Simulation summary

V₂TiC (Cmcm) / G0W0@r2SCAN / hot-electron lifetime at 2 eV (G0W0): 6.2 fs / inelastic mean free path of electrons at 2 eV from one-shot GW: 1.5 nm / inelastic mean free path of electrons at 5 eV from one-shot GW: 0.3 nm / τh at 2 eV (G₀W₀): 3.1 fs / hole λ_inel (2 eV, G₀W₀): 0.5 nm
ScGe3 (Cmcm), start: r²SCAN / G0W0@r2SCAN / hot-electron lifetime at 2 eV (G0W0): 17.2 fs / inelastic mean free path of electrons at 2 eV from one-shot GW: 7.6 nm / τh at 2 eV (G₀W₀): 9.3 fs / hole λ_inel (2 eV, G₀W₀): 6.5 nm / inelastic mean free path of electrons at 5 eV from one-shot GW: 1.2 nm
Tc₂WZr (Fm3̄m) / G0W0@r2SCAN / hot-electron lifetime at 2 eV (G0W0): 11.02 fs / inelastic mean free path of electrons at 2 eV from one-shot GW: 4.2 nm / inelastic mean free path of electrons at 5 eV from one-shot GW: 1.0 nm / τh at 2 eV (G₀W₀): 17.5 fs / hole λ_inel (2 eV, G₀W₀): 7.5 nm
ordered Hf₀.₅Zr₀.₅Pt₃ (P6₃/mmc) / G0W0@r2SCAN / hot-electron lifetime at 2 eV (G0W0): 19.8 fs / inelastic mean free path of electrons at 2 eV from one-shot GW: 4.2 nm / inelastic mean free path of electrons at 5 eV from one-shot GW: 1.1 nm / τh at 2 eV (G₀W₀): 14.4 fs / hole λ_inel (2 eV, G₀W₀): 4.1 nm
AgTe2 (P-3m1) / G0W0@r2SCAN / hot-electron lifetime at 2 eV (G0W0): 3.0 fs / inelastic mean free path of electrons at 2 eV from one-shot GW: 1.7 nm / inelastic mean free path of electrons at 5 eV from one-shot GW: 2.4 nm / τh at 2 eV (G₀W₀): 4.6 fs / hole λ_inel (2 eV, G₀W₀): 4.0 nm
Cu2ZnGe (Fm-3m) / G0W0@r2SCAN / hot-electron lifetime at 2 eV (G0W0): 11.9 fs / inelastic mean free path of electrons at 2 eV from one-shot GW: 14.8 nm / inelastic mean free path of electrons at 5 eV from one-shot GW: 3.8 nm / τh at 2 eV (G₀W₀): 17.2 fs / hole λ_inel (2 eV, G₀W₀): 14.0 nm